DFT results

Task: estimate the DFT-r2SCAN result for Zr3Pt3ZnAl2 in Amm2.
Answer: elastic constant (C44) 72.1 GPa, elastic constant (C55) 88.3 GPa and elastic constant (C66) 87.9 GPa

Q: What does DFT-HSE06 give for Ta in Im3̄m (ε_[111] = -1.2%, uniaxial)?
A: The density of states within about 0.2 eV of the Fermi level is 1.063 states/eV per atom, the mean Fermi velocity is 7.108 10⁵ m/s, the energy relative to the unstrained cell is 1.366 meV/atom and the uniaxial stress, positive in tension is -2.304 GPa.

Task: estimate the DFT-r2SCAN result for As₄Pd₃RhSr₂ in P4̄m2.
Answer: plasma frequency 4.01 eV, rms Fermi velocity 4.52 ×10⁵ m/s, resistivity times mean free path 15.5 ×10⁻¹⁶ Ω m², lowest plasma frequency 1.63 eV, highest plasma frequency 4.77 eV and resistivity times mean free path along best axis 11.0 ×10⁻¹⁶ Ω m²

Task: estimate the DFT-HSE06 result for Bi₂CaCdK₂ in P4̄m2.
Answer: calculated band gap 0.60 eV

Task: estimate the r2SCAN+rVV10 result for a-Sn₀.₅₇In₀.₄₃O₁.₇₈₅ (remark: a learned potential made the glass).
Answer: Cahill-Pohl minimum thermal conductivity at 300 K 0.92 W/(m K), Cahill-Pohl minimum thermal conductivity at high temperature 1.0 W/(m K), longitudinal speed of sound 5.09 km/s and transverse speed of sound 2.61 km/s

Q: What does r2SCAN with HSE06 band edges give for Zr vacancy in Zr5Ti7O24 in Pc (site 2a at 0.78 0.25 0.72)?
A: The transition level above valence band (+4/+3) is 0.83 eV, the transition level below conduction band (+4/+3) is 4.01 eV, the transition level above valence band (0/-2) is 1.58 eV, the transition level below conduction band (0/-2) is 3.25 eV, the transition level above valence band (-2/-4) is 1.72 eV and the transition level below conduction band (-2/-4) is 3.12 eV.

Task: estimate the DFT-r2SCAN result for Gd3OSF5 in Pm.
Answer: energy of formation -4.00 eV/atom

Q: What does MACE-MPA-0 (machine-learned potential) give for IrPtRh₂ in I4/mmm?
A: The lowest optical phonon at the zone centre (negative if imaginary) is 119.4 cm⁻¹.

Task: estimate the the RPA on formation and cohesion (on r2SCAN's orbitals) result for NiAs-type IrSn (remark: from white Sn).
Answer: formation energy by the RPA -0.323 eV per atom

Q: What does r2SCAN+rVV10 give for AuCs₄I₃ in Cmmm?
A: The electron mass (along c) is 0.61 m_e, the electron mass (along a) is 1.3 m_e and the electron mass (along b) is 2.7 m_e.

Task: estimate the r2SCAN+rVV10 result for AgAlCl₆Tl₂ in P3̄m1.
Answer: energy of formation -1.36 eV/atom

Q: What does vdW-DF-cx give for Ca3GeO in Imma?
A: The lowest optical phonon at the zone centre (negative if imaginary) is 21.69 cm⁻¹.

Task: estimate the DFT-r2SCAN result for Ba₂Ge₄Pd₅ in Cmce.
Answer: elastic constant (C44) 48.3 GPa, elastic constant (C55) 31.6 GPa and elastic constant (C66) 22.9 GPa

Q: What does r2SCAN+rVV10 give for C₂₄H₁₂B₂N₄S₄ in P1̄?
A: The energy above hull is 362 meV/atom, the cohesive energy is 5.47 eV/atom and the density is 1.54 g/cm³.

Q: What does ωB97X give for Ge₂HfO₆Zr in Pc (2:2 superlattice)?
A: The calculated band gap is 9.53 eV.

Task: estimate the DFT-r2SCAN result for AlMgY in P6̄2m.
Answer: root mean square Fermi speed 0.44 ×10⁶ m/s, states of both spins at Fermi level 0.16 per eV per atom, electron phonon coupling lambda 0.10, transport electron phonon coupling 0.11, phonon energy below which half of the transport coupling lies 16 meV and phonon energy below which half of the resistivity at 77 K lies 13 meV